We ran r2SCAN+rVV10 on the (0001) surface of MnTi2S6 (space group P-3m1) (ending in S over Ti, S, S and Mn) and found that its work of cleavage is 23.3 meV Å⁻² and its half the trace of the surface stress tensor (tensile positive) is 0.0 N/m.
We ran r2SCAN+rVV10 on monoclinic PdH₂S₄O₁₄(100) surface (space group P2₁/c, monoclinic) (outermost layer H, subsurface O) and found that its work of cleavage is 28.8 meV Å⁻² and its half the trace of the surface stress tensor (tensile positive) is -0.1 N/m.